{"compound": "CuScTe2", "space_group": "R3m", "method": "r2SCAN+rVV10", "Vzz(Cu) [×10²¹ V/m²]": 0.41, "Cu-site field-gradient asymmetry parameter": 0.00, "Cu NQCC (absolute value) [MHz]": 2.16, "highest Cu NQR frequency [MHz]": 1.08, "Vzz(Sc) [×10²¹ V/m²]": -1.58, "Sc-site field-gradient asymmetry parameter": 0.00}
{"compound": "La2MgRh3P4", "space_group": "P-4m2", "method": "r2SCAN meta-GGA", "Vzz(La) [×10²¹ V/m²]": 1.55, "La-site field-gradient asymmetry parameter": 0.77, "La NQCC (absolute value) [MHz]": 7.73, "highest La NQR frequency [MHz]": 1.55, "Vzz(Mg) [×10²¹ V/m²]": 0.15, "Mg-site field-gradient asymmetry parameter": 0.00}
{"compound": "CuCdF6", "space_group": "R-3", "method": "r2SCAN meta-GGA", "Vzz(Cu) [×10²¹ V/m²]": -8.06, "Cu-site field-gradient asymmetry parameter": 0.03, "Cu NQCC (absolute value) [MHz]": 42.9, "highest Cu NQR frequency [MHz]": 21.4, "Vzz(Cd) [×10²¹ V/m²]": -4.57, "Cd-site field-gradient asymmetry parameter": 0.26}
{"compound": "Sc2NbCo2", "space_group": "Immm", "method": "r2SCAN meta-GGA", "Vzz(Sc) [×10²¹ V/m²]": -2.55, "Sc-site field-gradient asymmetry parameter": 0.62, "Sc NQCC (absolute value) [MHz]": 13.6, "highest Sc NQR frequency [MHz]": 2.79, "Vzz(Nb) [×10²¹ V/m²]": 8.09, "Nb-site field-gradient asymmetry parameter": 0.87}
{"compound": "Ti5O2", "space_group": "C2/c", "method": "r2SCAN meta-GGA", "Vzz(O) [×10²¹ V/m²]": -0.58, "O-site field-gradient asymmetry parameter": 0.78, "O NQCC (absolute value) [MHz]": 0.358, "highest O NQR frequency [MHz]": 0.098}
{"compound": "BaAu2P4", "space_group": "Fddd", "method": "r2SCAN meta-GGA", "Vzz(Ba) [×10²¹ V/m²]": -5.66, "Ba-site field-gradient asymmetry parameter": 0.01, "Ba NQCC (absolute value) [MHz]": 32.3, "highest Ba NQR frequency [MHz]": 16.1, "Vzz(P) [×10²¹ V/m²]": -7.65, "P-site field-gradient asymmetry parameter": 0.66}
{"compound": "KNa2IrCl6", "space_group": "R3", "method": "r2SCAN+rVV10", "Vzz(K) [×10²¹ V/m²]": 0.30, "K-site field-gradient asymmetry parameter": 0.00, "K NQCC (absolute value) [MHz]": 0.443, "highest K NQR frequency [MHz]": 0.221}
{"compound": "K3PaSe4", "space_group": "Cmmm", "method": "r2SCAN+rVV10", "Vzz(Pa) [×10²¹ V/m²]": -27.6, "Pa-site field-gradient asymmetry parameter": 0.84}
{"compound": "PtTeICl", "space_group": "P21/m", "method": "r2SCAN+rVV10", "Vzz(Te) [×10²¹ V/m²]": -23.5, "Te-site field-gradient asymmetry parameter": 0.12, "Vzz(I) [×10²¹ V/m²]": 21.0, "I-site field-gradient asymmetry parameter": 0.13, "I NQCC (absolute value) [MHz]": 350, "highest I NQR frequency [MHz]": 105}
{"compound": "Sr4Ru6O18Cl", "space_group": "I23", "method": "r2SCAN meta-GGA", "Vzz(Sr) [×10²¹ V/m²]": 4.79, "Sr-site field-gradient asymmetry parameter": 0.17, "Sr NQCC (absolute value) [MHz]": 35.4, "highest Sr NQR frequency [MHz]": 5.88, "Vzz(Ru) [×10²¹ V/m²]": -4.01, "Ru-site field-gradient asymmetry parameter": 0.70}
{"compound": "Mg2Ni3Ir", "space_group": "R-3m", "method": "r2SCAN meta-GGA", "Vzz(Mg) [×10²¹ V/m²]": 0.79, "Mg-site field-gradient asymmetry parameter": 0.00, "Mg NQCC (absolute value) [MHz]": 3.81, "highest Mg NQR frequency [MHz]": 1.14, "Vzz(Ni) [×10²¹ V/m²]": 1.52, "Ni-site field-gradient asymmetry parameter": 0.84}
{"compound": "RbTlRuBr6", "space_group": "P312", "method": "r2SCAN+rVV10", "Vzz(Ru) [×10²¹ V/m²]": 0.23, "Ru-site field-gradient asymmetry parameter": 0.00, "Ru NQCC (absolute value) [MHz]": 2.58, "highest Ru NQR frequency [MHz]": 0.773, "Vzz(Br) [×10²¹ V/m²]": -30.3, "Br-site field-gradient asymmetry parameter": 0.55}